Simulation summary

| crystal | symmetry | theory | result |
|---|---|---|---|
| trigonal SiBiTe$_3$ | P$\bar{3}$1m | rVV10 | unit cell volume 345.1 Å³; number of atoms in the cell 10 |
| tetragonal Sn$_3$Ge$_5$ | P$\bar{4}$m2 | DFT-r2SCAN | unit cell volume 218.2 Å³; number of formula units Z 1 |
| Ta2Pd3Pt3 | Pmmm | SevenNet-0 (machine-learned potential) | unit cell volume 126.5 Å³; number of atoms in the cell 8 |
| Ba2MnInTe5 | Cmc21 | r2SCAN+rVV10 | unit cell volume 1261 Å³; number of atoms in the cell 36 |
| orthorhombic In$_2$Ga$_2$AsSb$_3$ | Pmm2 | N12 | unit cell volume 239.9 Å³; number of atoms in the cell 8 |
| orthorhombic Ta$_3$Mn$_3$Co$_3$AlGa$_2$ | Imm2 | DFT-r2SCAN | unit cell volume 307.3 Å³; number of formula units Z 2 |
| tetragonal Pt$_7$ZnGe$_2$ | I4/mmm | DFT-r2SCAN | unit cell volume (20 atoms) 317.4 Å³ |
| monoclinic Ba$_5$In$_3$HfTa$_3$O$_{18}$ | C2/m | DFT-r2SCAN | unit cell volume (Z = 4) 1706 Å³; volume per atom 14.22 Å³ |
| monoclinic Ag$_2$VGaO$_4$ | C2/m | DFT-r2SCAN | unit cell volume 193.6 Å³; number of formula units Z 2 |
| trigonal BiMoS$_3$ | P3 | r2SCAN+rVV10 | unit cell volume (Z = 14) 1589 Å³ |
| orthorhombic Sc$_6$Rh$_2$In | Immm | DFT-r2SCAN | unit cell volume 767.2 Å³; number of formula units Z 4 |
| triclinic Na$_{15}$Ba$_{12}$RhAs$_{16}$ | P1 | r2SCAN+rVV10 | unit cell volume (Z = 1) 1195 Å³; volume per atom 27.17 Å³ |